Computed values

With LDA (VWN), we obtain for TaWS2Se2 (space group P-3m1) an electronic DOS in a window of about ±0.4 eV centered on the Fermi energy of 0.346 states/eV per atom.

With r2SCAN, we obtain for Sc4Ni2InSi4 (space group C2/m) a color coordinate L* of 75, a CIELAB a* of 2, a CIELAB b* of 4 and a chroma C* of 4.